Computed values

Ge₄Ni₂Pt in R-3m, +2.4% equibiaxial strain in (0001)
functional: r2SCAN
lattice constant a: 3.909 Å
lattice constant c: 25.09 Å
density: 9.049 g/cm³
mean distance to the nearest neighbour: 2.476 Å
shortest distance from Pt to its first shell of neighbours: 2.547 Å
longest distance from Pt to its first shell of neighbours: 2.617 Å

Al3C in R-3m
functional: r2SCAN
lattice constant a: 3.052 Å
lattice constant c: 19.84 Å